Calculated properties

CoSc6O12 (space group R-3, rhombohedral) | PBEsol (remark: another spin order may be lower) | net magnetisation per formula unit: 2.99 Bohr magnetons
TiSc2O5 (space group Amm2, orthorhombic) | r2SCAN | net magnetisation per formula unit: 0.00 Bohr magnetons
Cu3Mo (space group Pm-3m, cubic) | HSE06 (remark: not the ground state) | net magnetisation per formula unit: 2.99 Bohr magnetons
Ru2ScSb (space group Fm-3m, cubic) | r2SCAN | net magnetisation per formula unit: 0.00 Bohr magnetons
CoFe2Si2 (space group C2/m, monoclinic) | r2SCAN | net magnetisation per formula unit: 3.01 Bohr magnetons
NaBiMgIrO6 (space group R3) | HSE06 | net magnetisation per formula unit: 0.00 Bohr magnetons
Ir7Ni2CoFe2 (space group Cmm2, orthorhombic) | r2SCAN (remark: another spin order may be lower) | net magnetisation per formula unit: 8.72 Bohr magnetons
In2Pd3 (space group P-3m1, trigonal) | r2SCAN | net magnetisation per formula unit: 0.00 Bohr magnetons
IrNi2Fe2 (space group P6_3/mmc, hexagonal) | r2SCAN | net magnetisation per formula unit: 8.17 Bohr magnetons
BaAl2SiTe6 (space group P1) | HSEsol | net magnetisation per formula unit: 0.00 Bohr magnetons
AuTm4N3 (space group P6_3/mmc, hexagonal) | r2SCAN (remark: 4f moments left out) | net magnetisation per formula unit: 1.01 Bohr magnetons
Ca3FeCu2Pb3 (space group Imm2) | PBE | net magnetisation per formula unit: 0.00 Bohr magnetons
Ac2B15 (space group R-3m, rhombohedral) | r2SCAN | net magnetisation per formula unit: 0.00 Bohr magnetons
PdNi (space group Pmma, orthorhombic) | r2SCAN | net magnetisation per formula unit: 1.2 Bohr magnetons
KV2P4O14 (space group P-1, triclinic) | r2SCAN+U | net magnetisation per formula unit: 3.00 Bohr magnetons
CuAl2O4 (space group Fd-3m) | r2SCAN0 (remark: in its own antiferromagnetic order) | net magnetisation per formula unit: 0.00 Bohr magnetons
Fe2Mn7O6 (space group C2/m, monoclinic) | HSE06 (remark: doubtful: the run may have ended in a false, metastable or unconverged electronic or spin state; another spin order may be lower) | net magnetisation per formula unit: 33.56 Bohr magnetons
green phase CuTm2BaO5 | BLYP (remark: in its own antiferromagnetic order; 4f moments left out) | net magnetisation per formula unit: 0.00 Bohr magnetons
Ta3IrBa3RbCsO13 (space group Cmcm, orthorhombic) | r2SCAN+rVV10 | net magnetisation per formula unit: 0.00 Bohr magnetons
Nb8Co4C9 (space group C2/m) | PBEsol | net magnetisation per formula unit: 0.00 Bohr magnetons
Nb2MoTe4 (space group P1) | r2SCAN+rVV10 | net magnetisation per formula unit: 0.00 Bohr magnetons
Mn3MgSe2Te2 (space group P3m1, trigonal) | PBEsol (remark: another spin order may be lower) | net magnetisation per formula unit: 14.93 Bohr magnetons
MgCa2GeO (space group Imma, orthorhombic) | r2SCAN | net magnetisation per formula unit: 0.00 Bohr magnetons
Co2FeSi (space group P4/mmm, tetragonal) | PBEsol+SOC | net magnetisation per formula unit: 5.16 Bohr magnetons
FeThP2 (space group Cccm, orthorhombic) | r2SCAN | net magnetisation per formula unit: 0.00 Bohr magnetons
MnFePd2Ni4 (space group Pmm2) | optPBE-vdW (remark: another spin order may be lower) | net magnetisation per formula unit: 9.68 Bohr magnetons
GeTa2O6 (space group C2/c) | r2SCAN+rVV10 | net magnetisation per formula unit: 0.00 Bohr magnetons
MoO3·H2O (space group P-1) | r2SCAN+rVV10 | net magnetisation per formula unit: 0.00 Bohr magnetons
La2Ca2Li12Te3 (space group P4/nmm, tetragonal) | PBEsol | net magnetisation per formula unit: 0.00 Bohr magnetons
Ag2SiS3 (space group P2_1/c, monoclinic) | r2SCAN+D4 | net magnetisation per formula unit: 0.00 Bohr magnetons
ReVO3F2 (space group Cmcm, orthorhombic) | r2SCAN (remark: another spin order may be lower) | net magnetisation per formula unit: 3.13 Bohr magnetons
Sr3P2 (space group P-3m1, trigonal) | r2SCANh | net magnetisation per formula unit: 0.00 Bohr magnetons